| Formula | Space group | Method | Result |
|---|---|---|---|
| GeBi2Te4 | R3m | DFT-LDA | unit cell volume (hexagonal axes) 651.0 Å³; number of atoms in the cell 21 |
| MgV2Se4 | C2/c | r2SCAN+rVV10 | unit cell volume (Z = 4) 576.2 Å³ |